Compound; Functional; Unit cell volume (56 atoms) [Å³]
cubic magnesium manganese(III) oxide; SevenNet-0 (machine-learned potential); 633.9